Calculated properties

When Zn9MgCa2 in R-3m, rhombohedral is calculated with r2SCAN meta-GGA, the reflectivity (450 nm) is 70 %, the reflectivity (550 nm) is 74 %, the reflectivity (633 nm) is 72 % and the reflectivity (650 nm) is 72 %. When Rh2YSr in P4/mmm, tetragonal is calculated with r2SCAN meta-GGA, the reflectivity (450 nm) is 43 %, the reflectivity (550 nm) is 44 %, the reflectivity (633 nm) is 50 % and the reflectivity (650 nm) is 52 %. When In3Se2S2 in C2/m, monoclinic is calculated with r2SCAN+rVV10, the reflectivity (450 nm) is 27 %, the reflectivity (550 nm) is 20 %, the reflectivity (633 nm) is 16 % and the reflectivity (650 nm) is 15 %. We ran r2SCAN meta-GGA on Al2Ag4La in I4/mmm, tetragonal and found that its reflectivity (450 nm) is 54 %, its reflectivity (550 nm) is 59 %, its reflectivity (633 nm) is 57 % and its reflectivity (650 nm) is 57 %. We ran r2SCAN meta-GGA on GaAg3Ca2 in Cm, monoclinic and found that its reflectivity (450 nm) is 65 %, its reflectivity (550 nm) is 69 %, its reflectivity (633 nm) is 67 % and its reflectivity (650 nm) is 67 %. When Bi4Au3AgBa2 in P-4m2, tetragonal is calculated with r2SCAN+rVV10, the reflectivity (450 nm) is 47 %, the reflectivity (550 nm) is 49 %, the reflectivity (633 nm) is 49 % and the reflectivity (650 nm) is 49 %. When NbHf2Mg3N6 in C2/m, monoclinic is calculated with r2SCAN meta-GGA, the reflectivity (450 nm) is 30 %, the reflectivity (550 nm) is 21 %, the reflectivity (633 nm) is 17 % and the reflectivity (650 nm) is 16 %. When HfZr2P2 in P4/mbm is calculated with r2SCAN meta-GGA, the reflectivity (450 nm) is 46 %, the reflectivity (550 nm) is 44 %, the reflectivity (633 nm) is 51 % and the reflectivity (650 nm) is 53 %.